Computed values

- MgCd4O5 (I-4), electrons: r2SCAN + spin-orbit coupling (remark: The undoped crystal's own electrons and holes change the coefficient by 10 μV/K or more up to 10¹⁸ per cm³ at 900 K, and the second set's often at heavier doping and lower temperature too. Those values hang on the gap, and on giving electrons and holes the same relaxation time. r2SCAN usually makes a gap too narrow. HSE06 gives these bands a gap of 1.62 eV) (S²σ/τ)_max at T = 300 K 1.5 ×10¹⁰ W/(m K² s), (S²σ/τ)_max at T = 600 K 4.2 ×10¹⁰ W/(m K² s), (S²σ/τ)_max at T = 900 K 7.9 ×10¹⁰ W/(m K² s)
- monoclinic C16H14K2N6O5 (No. 5), electrons in the conduction band: r2SCAN + spin-orbit coupling (remark: The electrons are so heavy that they may hop rather than move in bands, which the calculation assumes) (S²σ/τ)_max at T = 300 K 2.8 ×10¹⁰ W/(m K² s), (S²σ/τ)_max at T = 600 K 3.6 ×10¹⁰ W/(m K² s), (S²σ/τ)_max at T = 900 K 3.4 ×10¹⁰ W/(m K² s)
- rhombohedral BiSiSe3 (No. 148), electrons in the conduction band: r2SCAN + spin-orbit coupling (remark: The undoped crystal's own electrons and holes change the coefficient by 10 μV/K or more up to 10¹⁸ per cm³ at 600 K and up to 10¹⁹ at 900 K, and the second set's often at heavier doping and lower temperature too. Those values hang on the gap, and on giving electrons and holes the same relaxation time. r2SCAN usually makes a gap too narrow. HSE06 gives these bands a gap of 0.72 eV) peak thermoelectric power factor per relaxation time at 300 K for a thermopower magnitude of 100 μV/K or more 2.3 ×10¹⁰ W/(m K² s), peak thermoelectric power factor per relaxation time at 600 K for a thermopower magnitude of 100 μV/K or more 10 ×10¹⁰ W/(m K² s)
- MgCdZn2Te4 (I-42m), holes: HSE06 + spin-orbit coupling (S²σ/τ)_max at T = 300 K 6.2 ×10¹⁰ W/(m K² s), (S²σ/τ)_max at T = 600 K 18 ×10¹⁰ W/(m K² s), (S²σ/τ)_max at T = 900 K 34 ×10¹⁰ W/(m K² s)
- stannite Cu2ZnGeSe4, hole-type charge carriers: r2SCAN + spin-orbit coupling (remark: The undoped crystal's own electrons and holes change the coefficient by 10 μV/K or more up to 10¹⁹ per cm³ at 300 K, up to 10²⁰ at 600 K and up to 10²⁰ at 900 K, and the second set's often at heavier doping and lower temperature too. Those values, of which some even have their sign reversed, hang on the gap, and on giving electrons and holes the same relaxation time. r2SCAN usually makes a gap too narrow. HSE06 gives these bands a gap of 0.73 eV) peak thermoelectric power factor per relaxation time at 300 K for a thermopower magnitude of 100 μV/K or more 11 ×10¹⁰ W/(m K² s)
- monoclinic Zr3Sn2S8 (No. 12), electrons in the conduction band: r2SCAN + spin-orbit coupling (remark: The undoped crystal's own electrons and holes change the coefficient by 10 μV/K or more up to 10¹⁸ per cm³ at 600 K and up to 10¹⁹ at 900 K, and the second set's often at heavier doping and lower temperature too. Those values hang on the gap, and on giving electrons and holes the same relaxation time. r2SCAN usually makes a gap too narrow. HSE06 gives these bands a gap of 1.03 eV) peak thermoelectric power factor per relaxation time at 300 K for a thermopower magnitude of 100 μV/K or more 5.9 ×10¹⁰ W/(m K² s)
- monoclinic Pb2O(OH)I (No. 12), electrons in the conduction band: HSE06 + spin-orbit coupling peak thermoelectric power factor per relaxation time at 300 K for a thermopower magnitude of 100 μV/K or more 5.1 ×10¹⁰ W/(m K² s)
- Pb7SnTe8 (Fm-3m), electrons: HSE06 + spin-orbit coupling peak thermoelectric power factor per relaxation time at 300 K for a thermopower magnitude of 100 μV/K or more 4.0 ×10¹⁰ W/(m K² s), peak thermoelectric power factor per relaxation time at 600 K for a thermopower magnitude of 100 μV/K or more 13 ×10¹⁰ W/(m K² s), peak thermoelectric power factor per relaxation time at 900 K for a thermopower magnitude of 100 μV/K or more 48 ×10¹⁰ W/(m K² s)
- monoclinic Ba2Bi2O2S3 (No. 12), hole-type charge carriers: r2SCAN + spin-orbit coupling peak thermoelectric power factor per relaxation time at 300 K for a thermopower magnitude of 100 μV/K or more 10 ×10¹⁰ W/(m K² s)
- monoclinic BiS2 (No. 4), electrons in the conduction band: r2SCAN + spin-orbit coupling (remark: The undoped crystal's own electrons and holes change the coefficient by 10 μV/K or more up to 10¹⁹ per cm³ at 900 K, and the second set's often at heavier doping and lower temperature too. Those values hang on the gap, and on giving electrons and holes the same relaxation time. r2SCAN usually makes a gap too narrow. HSE06 gives these bands a gap of 0.96 eV) peak thermoelectric power factor per relaxation time at 600 K for a thermopower magnitude of 100 μV/K or more 19 ×10¹⁰ W/(m K² s)
- rhombohedral GaGeS (No. 166), hole-type charge carriers: HSE06 + spin-orbit coupling (S²σ/τ)_max at T = 300 K 4.5 ×10¹⁰ W/(m K² s), (S²σ/τ)_max at T = 600 K 13 ×10¹⁰ W/(m K² s), (S²σ/τ)_max at T = 900 K 23 ×10¹⁰ W/(m K² s)
- rhombohedral TlLuS2 (No. 166), hole-type charge carriers: HSE06 + spin-orbit coupling (S²σ/τ)_max at T = 300 K 3.2 ×10¹⁰ W/(m K² s), (S²σ/τ)_max at T = 600 K 8.3 ×10¹⁰ W/(m K² s), (S²σ/τ)_max at T = 900 K 15 ×10¹⁰ W/(m K² s)